Computed values

* Zr-Ni-Zn compound ZrNi$_{3}$Zn$_{9}$ (C2/m): r²SCAN line resistivity at 8 nm linewidth and 300 K (square cross-section, r2SCAN with any spin-orbit coupling correction) 42.7 μΩ-cm, Drude relaxation time at 300 K (r2SCAN, with any spin-orbit correction) 12.8 fs, phonon-limited resistivity at 77 K from the Ziman formula (r2SCAN, including any spin-orbit correction) 5.01 μΩ-cm, Drude plasma energy at the r2SCAN level, with any correction for the spin-orbit interaction 3.67 eV, (1/ρ)(dρ/dT) of the phonon-limited resistivity at 300 K in r2SCAN with any SOC correction 0.354 % per K, resistivity anisotropy ρ$_{max}$/ρ$_{min}$ (r2SCAN, with any spin-orbit correction) 1.28